{"formula": "Sr-Pt-Ga-Al compound SrPt2GaAl", "sg": "I-4m2, no. 119", "case": "(100) surface, 8.4 Å slab", "xc": "r²SCAN+SOC", "remark": "doubtful: it includes the strain energy of another functional's geometry", "surface formation energy [J/m^2]": 1.14}
{"formula": "In2AlN3 (indium aluminum nitride)", "sg": "Cmc21, no. 36", "case": "(310) surface", "xc": "PBEsol", "surface formation energy [J/m^2]": 1.64}
{"formula": "Sr2Ti2O5 (strontium titanium oxide)", "sg": "P4/mmm, no. 123", "case": "(101) surface, terminated by half a layer of Sr, with TiO beneath", "xc": "r²SCAN", "surface formation energy [J/m^2]": 1.14}
{"formula": "C6H6Cl2FeN2S2", "sg": "C2/c, no. 15", "case": "(201) surface, H-terminated, with H, C, C (out of CCl), Cl (out of CCl), H, S, N and FeC2 beneath", "xc": "r²SCAN+rVV10", "surface formation energy [J/m^2]": 0.17}
{"formula": "Y-Ni-Al compound YNiAl", "sg": "P-62m, no. 189", "case": "(10-10) surface, Y-terminated, with Ni beneath", "xc": "r²SCAN", "surface formation energy [J/m^2]": 1.64}
{"formula": "CsAg2BiS3", "sg": "P21/c", "case": "(100) surface", "xc": "r²SCAN", "surface formation energy [J/m^2]": 0.15}
{"formula": "Hf3ZnO (hafnium zinc oxide)", "sg": "Cmcm, no. 63", "case": "(130) surface", "xc": "r²SCAN+rVV10", "surface formation energy [J/m^2]": 1.99}
{"formula": "Mg2InGaI6", "sg": "P21/m", "case": "(102) surface", "xc": "r²SCAN+rVV10", "surface formation energy [J/m^2]": 0.20}
{"formula": "AgGaGeSiP4", "sg": "I-4", "case": "(100) surface", "xc": "r²SCAN+rVV10", "surface formation energy [J/m^2]": 0.94}
{"formula": "Sc2Ti2O7 (scandium titanium oxide)", "sg": "C2/c, no. 15", "case": "(20-1) surface", "xc": "r²SCAN", "surface formation energy [J/m^2]": 1.02}
{"formula": "CGeSi", "sg": "I41md, no. 109", "case": "(110) surface, 3.6 Å slab", "xc": "r²SCAN+SOC", "remark": "doubtful: it includes the strain energy of another functional's geometry", "surface formation energy [J/m^2]": 1.41}
{"formula": "Pd3Pb2Sb", "sg": "P63/mmc", "case": "(11-22) surface", "xc": "r²SCAN", "surface formation energy [J/m^2]": 0.84}
{"formula": "ScOsB2", "sg": "Pnma", "case": "(101) surface", "xc": "r²SCAN", "surface formation energy [J/m^2]": 2.35}
{"formula": "Sr2CeO4 (strontium cerium oxide)", "sg": "Pbam, no. 55", "case": "(010) surface, O-terminated, with Sr beneath", "xc": "r²SCAN", "surface formation energy [J/m^2]": 0.97}
{"formula": "B2MnO6Sn", "sg": "R-3, no. 148", "case": "(01-12) surface, terminated by half a layer of B2O2, with 2 O beneath", "xc": "r²SCAN+U", "surface formation energy [J/m^2]": 0.96}
{"formula": "CuCd2ZnS4", "sg": "I-42m", "case": "(114) surface", "xc": "r²SCAN", "surface formation energy [J/m^2]": 0.53}
{"formula": "ZrNb2C (zirconium niobium carbide)", "sg": "Cmmm, no. 65", "case": "(041) surface", "xc": "r²SCAN+rVV10", "surface formation energy [J/m^2]": 2.67}
{"formula": "LiTe (lithium telluride)", "sg": "Pmmn, no. 59", "case": "(013) surface", "xc": "r²SCAN+D4", "surface formation energy [J/m^2]": 0.11}
{"formula": "YbAgSi (ytterbium silver silicide)", "sg": "P-62m, no. 189", "case": "(10-10) surface, terminated by half a layer of YbAgSi, with Ag beneath", "xc": "r²SCAN", "surface formation energy [J/m^2]": 1.41}
{"formula": "CsZn4As3 (cesium zinc arsenide)", "sg": "P4/mmm, no. 123", "case": "(001) surface", "xc": "r²SCAN+rVV10", "remark": "may be polar", "surface formation energy [J/m^2]": 0.74}
{"formula": "TiW7", "sg": "P4/mmm", "case": "(101) surface, ending in half a plane of TiW over 2 W", "xc": "r²SCAN", "surface formation energy [J/m^2]": 3.78}
{"formula": "CuNiMnO4", "sg": "Imma", "case": "(101) surface", "xc": "r²SCAN+U", "surface formation energy [J/m^2]": 1.23}
{"formula": "RaSrTi2O6 (radium strontium titanium oxide)", "sg": "P4/mmm, no. 123", "case": "(101) surface", "xc": "r²SCAN", "surface formation energy [J/m^2]": 0.92}
{"formula": "Hf5Si3N", "sg": "P63/mcm", "case": "(10-11) surface", "xc": "r²SCAN", "surface formation energy [J/m^2]": 2.17}